Computed values

Crystal	Space group	System	Method	Remark	Energy relative to the P-43m ordering [meV per atom]
ScB3N4	P-43m	P-42m ordered phase	DFT (PBEsol)	doubtful: a label or description may not fit the structure that was computed	0.017